First-principles data

Formula & Symmetry & Theory & Result \\
\hline
RbScS2 & R-3m & r²SCAN+rVV10 & total magnetic moment 0.00 μB/formula unit \\
HgBeS2 & I-42d & r2SCAN & total spin moment 0.00 μB per formula unit \\